Computed values

compound  space group  measured  theory  calculated least direct gap [eV]
MnGe2Se4  C2/m  -  r2SCAN+U+rVV10  0.43
Rb6Br5  C2/m  -  HSE06  1.58
mercury(II) iodide (HgI2)  P-3m1  HgI2 (tetragonal, P42/nmc): band gap 2.13 eV (300 K, direct)  HSE06  2.41
rhombohedral BFO  R3c  -  HSE06  3.43